| crystal | space group | functional | result |
|---|---|---|---|
| orthorhombic SnPt3S4 | Pmmm | PET-OMAD-S (machine-learned potential) | cell volume 161.3 Å³; number of formula units Z 1 |
| trigonal YGe2InTe5 | P3m1 | optB88-vdW | cell volume 278.3 Å³; number of atoms in the cell 9 |
| tetragonal AgAuF4 | I4/mcm | PBEsol | cell volume 349.5 Å³; number of formula units Z 4 |
| tetragonal Mo3P | I-42m | r²SCAN | cell volume 462.4 Å³; number of formula units Z 8 |
| hexagonal Ba4MgRh2Cu | P-6m2 | r2SCAN+rVV10 | cell volume (Z = 1) 294.0 Å³ |
| monoclinic Cs2Ce3S6 | C2/m | r2SCAN+rVV10 | cell volume (22 atoms) 733.3 Å³ |
| monoclinic ZnSiP2 | Cm | HSE06 | cell volume 306.4 Å³; number of formula units Z 4 |
| tetragonal Hf2Pt3Cu | P4mm | r²SCAN | cell volume 99.54 Å³; number of atoms in the cell 6 |
| cubic K2Zn(CN)4 | Fd-3m | r²SCAN | cell volume (Z = 8) 1956 Å³ |
| Sr2FeSb4 | C2 | r²SCAN | cell volume 427.1 Å³; number of atoms in the cell 14 |
| cubic W3Sn | Pm-3n | r2SCAN+rVV10 | cell volume 132.4 Å³; number of formula units Z 2 |
| TiAg2Al3 | Pm | HSE06 | cell volume (Z = 1) 98.65 Å³ |